First-principles data

Cs2AuF [#62]
functional: r2SCAN+rVV10
zz component of the F electric-field-gradient tensor in its principal axis system: -0.39 ×10²¹ V/m²
fluorine electric field gradient (EFG) asymmetry parameter: 0.67

AgAl3As2Te2 [#115]
functional: r2SCAN
remark: signs depend on the cell's orientation
SHG coefficient d31: 22.7 pm/V

Cd(BF4)2 [#15]
functional: r2SCAN
energy offset between the first and second valence bands: 0.00 eV

CoSiN2 [#122]
functional: HSE06
computed minimum direct energy gap: 3.48 eV

AlSiCN [#31]
functional: AFQMC on cohesion (against r2SCAN)
AFQMC correction to E_coh: 0.03 eV per atom

C20H32Cl2CuN4O12 [P-1]
functional: r2SCAN+rVV10
spontaneous magnetization: 0.018 T

NiCu [Pmmn]
functional: r2SCAN
d(log moment)/d(log volume): 1.91
K: 188 GPa

BaIr2Ni [R-3m]
functional: HSE06
ΔHf: -0.07 eV per atom

Ba2Ti4O9F2 [#12], V_F, at the allowed chemical potentials that minimize its formation energy
functional: r2SCAN with HSE06 band edges
remark: further charges may be stable
defect formation energy of the +1 charge state for EF at the valence band edge: -2.87 eV

Cs2K2CdP2 [#166]
functional: HSE06
computed direct band gap: 1.534 eV
directionally averaged hole effective mass (harmonic mean): 1.389 m_0

SnGeS3 [#14], V_Ge
functional: r2SCAN+rVV10 with HSE06 band edges
remark: further charges may be stable
zero-phonon line (ZPL) for hole capture at q = -1: 1.11 eV
reorganisation energy λ for hole capture by a centre of charge -1: 0.99 eV
mean phonon energy Eph for capture of a hole by the -1 charge state: 11 meV
lower-bound Huang-Rhys factor for capture of a hole by the defect with charge -1: 88.9
classical barrier ΔEb for non-radiative hole capture in the -1 charge state: 0.00 eV

Cs2TiF4Cl2 [C2/m]
functional: HISS
computed Eg: 5.79 eV

PdAl6Ge2 [P31m], neutral Pd-on-Al antisite (11-fold site), 27-atom cell
functional: r2SCAN
density of electronic states g(E) within roughly 0.4 eV on either side of the Fermi level: 0.249 states/eV per atom

Fe3B4 [Immm], (121) surface
functional: r2SCAN
work function: 4.89 eV

Pt3Cu2Zn [#164]
functional: r2SCAN
ΔHf: -0.33 eV per atom

a-Ge20Sb20Si14Te46
functional: r2SCAN+rVV10
remark: a learned potential made the glass; its conductivities tend to be high
k_min(300 K) in the Cahill-Pohl model: 0.28 W/(m·K)
κ_min (Cahill-Pohl, high-T limit): 0.28 W/(m·K)
longitudinal sound velocity: 2.48 km/s
transverse acoustic velocity: 1.35 km/s

Al2CS [#115]
functional: HSE06
computed minimum direct energy gap: 2.26 eV
computed band gap with SOC: 1.18 eV

Ti2MnFeIr2Al2 [#115]
functional: PBEsol+SOC
net magnetization: 0.11 Bohr magnetons per atom

quartz (silicon(IV) oxide) [#154], Al_Si–As_Si complex
functional: PBE0
(0/1+) thermodynamic transition level above the valence band edge: 0.82 eV
(2−/0) thermodynamic transition level above the valence band edge: 5.91 eV

CaAgBi2 [#123]
functional: r2SCAN+rVV10
plasma frequency: 7.31 eV
Fermi velocity vF (rms): 11.9 ×10⁵ m/s
ρ0λ product: 11.7 ×10⁻¹⁶ Ω m²
lowest plasma frequency ωp: 5.28 eV
largest principal plasma frequency: 8.14 eV
ρλ along the most favorable axis: 10.1 ×10⁻¹⁶ Ω m²

Pd2Ir3Ni2 [#160]
functional: MS0
density of electronic states g(E) within roughly 0.2 eV on either side of the Fermi level: 1.027 states/eV per atom

CsPuGeTe3 [#11]
functional: r2SCAN+rVV10
Ge–Te nearest-neighbor distance: 2.66 Å
Pu–Te nearest-neighbor distance: 3.11 Å
Cs–Te nearest-neighbor distance: 3.81 Å

CsMg2Zn2As3 [Pmmm]
functional: r2SCAN+D4
remark: doubtful: it includes the strain energy of another functional's geometry
ΔHf: -0.63 eV per atom

TiFePdGa [#216]
functional: r2SCAN
average volume per atom: 13.9 Å³/atom

WB2(0001) (P63/mmc)/ZnS(110) (F-43m) interface
functional: r2SCAN+rVV10
remark: this method failed a lab check: work of separation
interfacial work of separation: 2.73 J m-2

ZrTi2As [Cmcm]
functional: r2SCAN
ΔHf: -0.80 eV per atom

L10 MnIr [#123]
functional: r2SCAN
⟨V_Bader⟩(Mn): 9.6 Å³
⟨V_Bader⟩(Ir): 17.5 Å³

Pt2Si(100) (I4/mmm) on top of BiCuS2(001) (Pnma)
functional: r2SCAN+rVV10 with HSE06 band edges
remark: this method failed a lab check: a barrier's change between two metals on one substrate
p-SBH: 0.96 eV

CaMgPd2Ga2 [#164]
functional: r2SCAN
plasma frequency: 5.94 eV
Fermi velocity vF (rms): 8.44 ×10⁵ m/s
ρ0λ product: 12.4 ×10⁻¹⁶ Ω m²
lowest plasma frequency ωp: 4.10 eV
largest principal plasma frequency: 6.68 eV
ρλ along the most favorable axis: 10.2 ×10⁻¹⁶ Ω m²

Cd(0001)/single-layer MoS2 contact
functional: r2SCAN+rVV10 with HSE06 band edges
remark: this method failed a lab check: a barrier's change between two contacts, against spectra
n-SBH: 0.227 eV
p-SBH: 1.85 eV

Y2Ir2In [Immm]
functional: r2SCAN
ΔHf: -0.85 eV per atom

SrGe(BO3)2 [#148], T = 300 K
functional: r2SCAN
a-axis lattice thermal conductivity of a single 100 nm grain: 7.3 W/(m·K)
phonon thermal conductivity in the b direction inside one 100 nm grain: 7.3 W/(m·K)
lattice thermal conductivity along the c axis within a single 100 nm grain: 3.8 W/(m·K)